First-principles data

At the HSEsol level, KCd26Se26I [F-43m] shows a ρ of 5.51 g/cc and a signed distance to the hull of all other phases (positive above) of 46 meV/atom. According to r²SCAN with HSE06 band edges, a Va_{Li} center in LiHo3Ge2O8F2 [C2/c] (remark: further charges may be stable; 4f levels left out) has a (-1/0) level relative to the valence band maximum of 1.60 eV and a (-1/0) level's depth below the conduction band minimum of 4.58 eV. At the PBEsol+DMFT level, Au7Co [Fm-3m] (in the unit cell of Ir7Co) shows a largest paramagnetic-state d-shell local moment at long times of 1.707 μB and a highest instantaneous on-site magnetic moment of the d electrons of 1.876 μB. At the r2SCAN level, HfGe2 on 4H-SiC(000-1) shows an interface energy E_int of 1.41 J m-2. At the MACE-MPA-0 (machine-learned potential) level, CrCo2 [Pnma] shows a bulk modulus B0 of 240 GPa. According to r2SCAN, TaHfSrZrOx glass (Ta:Hf:Sr:Zr = 42:30:15:13) (remark: a learned potential made the glass) has a static dielectric constant of 17.585. According to r²SCAN with HSE06 band edges, Ba vacancy in BaBiSbO6 [P-31c] has an unpaired-spin count for q = +3 of 1, an unpaired-spin count for q = +1 of 1, an unpaired-spin count for q = 0 of 0.00 and an unpaired-spin count for q = -2 of 0.00. According to AM05, Ag4BiSb [F-43m] (remark: doubtful) has a density of states within about 0.4 eV of the Fermi energy of 0.406 states/eV per atom. At the MACE-MPA-0 (machine-learned potential) level, Pt4NiAu [P4/mmm] shows a frequency of the lowest Γ-point optical mode (negative values denote imaginary frequencies) of 49.09 cm^-1. At the r2SCAN level, TiP3TeO12 [R3c] (remark: metallic, and in good metals electrons carry most of the heat) shows a ρ of 3.22 g/cc, a longitudinal wave velocity of 6.37 km s⁻¹, a shear-wave speed cs of 3.44 km s⁻¹, an average speed of sound of 3.84 km s⁻¹, a Debye temperature θD of 475 K and a theoretical minimum κL of 1.3 W/m-K. At the r²SCAN with HSE06's shift level, Hf-Mg-Al-O-N glass (cation ratio Hf:Mg:Al = 54:31:15, N/(N+O) = 0.35) (remark: a learned potential made the glass) shows a calculated Tauc gap of 3.627 eV and a n (λ = 633 nm) of 2.166. According to r2SCAN, Nb4C2SbS [P-6m2] has an ωp of 4.57 eV, a Fermi-surface rms average of vF of 5.20 ×10⁵ m/s, a product of resistivity and mean free path of 13.2 ×10⁻¹⁶ Ω m², an ωp,min of 3.79 eV, a highest plasma frequency ωp in any direction of 4.92 eV and an electrical resistivity times electron mean free path (ρ·λ) for transport along the best axis of 12.0 ×10⁻¹⁶ Ω m². At the r2SCAN level, Zr3Ti3GaSb2 [P-62m] shows a formation energy from the elements of -0.72 eV/atom. According to r²SCAN+rVV10, HgBeTe2 [Pmc2_1] (for T = 300 K) has a median phonon mean free path for heat conduction of 49 nm, a thermal-conductivity-weighted median phonon group velocity of 1.6 km s⁻¹ and a median phonon lifetime (heat-carrying modes) of 30 ps. According to r2SCAN, monoclinic lanthanum orthovanadate has a formation energy from the elements of -3.29 eV/atom. According to r2SCAN, a chemically disordered alloy of (GdxY1−x)2Ti2O7 (x = 0.125) [Fd-3m] has a mixing energy per atom (ΔE_mix) of 0.0 meV/atom, an Ω (regular solution model) of 0.002 eV per shared site, a spin magnetisation per atom of 0.00 μB/atom, a ρ of 5.18 g/cc and a departure of the cell volume from Vegard's law (positive if larger) of 0.0 %.